DFT results

V5Co (Cmmm) by DFT (r2SCAN) → Curie point 180 K, T_MF 248 K, Θ_CW 151 K, total magnon bandwidth W_mag 221 meV
Cs2VCl6 (I4/mmm) by r2SCAN+U+rVV10 → Curie point 1.5 K, T_MF 2.1 K, Θ_CW 2.1 K, total magnon bandwidth W_mag 2.7 meV, D_sw 7.8 meV Å², exchange stiffness constant 0.01 pJ/m [measured: Cs2VCl6 (Fm-3m): Curie-Weiss temperature = -138 K (Curie-Weiss fit to susceptibility)]
RbCr(SO4)2 (P-3) by r2SCAN+U → Curie point 3.7 K, T_MF 7.7 K, Θ_CW 7.7 K, total magnon bandwidth W_mag 2.0 meV
Pd9PtCu2 (P4/mmm) by DFT (r2SCAN) → Curie point 95 K, T_MF 131 K, Θ_CW 131 K, total magnon bandwidth W_mag 334 meV
Y12Co6Ge (Im-3) by DFT (r2SCAN) → Curie point 193 K, T_MF 341 K, Θ_CW 341 K
ZrCo2Al5 (I4/mmm) by DFT (r2SCAN) → Curie point 28 K, T_MF 31 K, Θ_CW 31 K, total magnon bandwidth W_mag 88 meV
Ba3Sc2O7 (I4/mmm) by DFT (r2SCAN) → Curie point 265 K, T_MF 368 K, Θ_CW 367 K, total magnon bandwidth W_mag 1080 meV
MgNiMnF6 (P-31c) by r2SCAN+U → Curie point 50 K, T_MF 69 K, Θ_CW -50 K, total magnon bandwidth W_mag 18 meV, D_sw 55 meV Å², exchange stiffness constant 0.63 pJ/m
CrVI6 (C2/c) by r2SCAN+U+rVV10 → Curie point 73 K, T_MF 126 K, Θ_CW 120 K, total magnon bandwidth W_mag 47 meV, D_sw 78 meV Å², exchange stiffness constant 0.56 pJ/m
NbVMoFe (F-43m) by DFT (r2SCAN) → Curie point 867 K, T_MF 1050 K, Θ_CW -716 K, total magnon bandwidth W_mag 831 meV